cubic KBaInWO6 (space group F-43m, #216) | DFT (r2SCAN) | volume of the conventional unit cell (Z = 4) 545.6 Å³ | volume per atom 13.64 Å³
rhombohedral Ba3W2O9 (space group R-3m, #166) | DFT (PBEsol) | volume of the conventional unit cell (hexagonal axes) 583.9 Å³ | number of atoms in the cell 42
cubic TaW3 (space group Pm-3n, #223) | revPBE | volume of the conventional unit cell 136.6 Å³ | number of atoms in the cell 8
tetragonal InPd5As (space group P4/mmm, #123) | r2SCAN-L | volume of the conventional unit cell 115.9 Å³ | number of formula units Z 1
orthorhombic Gd2Rh5B4 (space group Fmmm, #69) | DFT (r2SCAN) | volume of the conventional unit cell (44 atoms) 599.3 Å³
Ga2AlP2As (space group P3m1) | DFT (PBE) | volume of the conventional unit cell (6 atoms) 132.2 Å³
monoclinic In5N2AsSb2 (space group Cm, #8) | DFT (PBEsol) | volume of the conventional unit cell 483.2 Å³ | number of atoms in the cell 20
NbTaV2Si4 (space group Pmm2) | DFT (PBEsol) | volume of the conventional unit cell 114.1 Å³ | number of formula units Z 1 | volume per atom 14.27 Å³
orthorhombic ZrPtAg2 (space group Cmcm, #63) | DFT (PBEsol) | volume of the conventional unit cell 278.9 Å³ | number of formula units Z 4
tetragonal BaCo2N2 (space group I4/mcm, #140) | DFT (r2SCAN) | volume of the conventional unit cell (Z = 4) 327.4 Å³
HfFeIr2 (space group P4/mmm) | DFT (PBEsol) | volume of the conventional unit cell 58.07 Å³ | number of formula units Z 1 | volume per atom 14.52 Å³
monoclinic Sc2Sb2Se3Te3 (space group Pm, #6) | SevenNet-0 (machine-learned potential) | volume of the conventional unit cell 323.1 Å³ | number of formula units Z 1